According to r²SCAN, HfFePd$_{6}$ (P4/mmm, no. 123) has a Fe–Pd nearest-neighbor distance of 2.74 angstrom, a minimum Pd–Pd interatomic distance of 2.74 angstrom and a Hf–Pd nearest-neighbor distance of 2.78 angstrom.
According to r²SCAN, Sr$_{2}$Pd$_{6}$Ge (P$\bar{3}$m1, no. 164) has a ρλ product along the least favorable axis of 26.3 ×10⁻¹⁶ Ω m².
According to r²SCAN+rVV10, BaNiF$_{6}$(11$\bar{2}$0) covered by Mo$_{2}$C(101) (remark: this method failed a lab check: work of separation) has a work of separation (WoS) of 3.17 J/m2.
At the r²SCAN+rVV10 level, Sr$_{2}$H$_{2}$IBr (P4mm, no. 99) shows a m$_{e}$* in the ab plane of 0.51 m0 and a m$_{e}$* along c of 0.54 m0.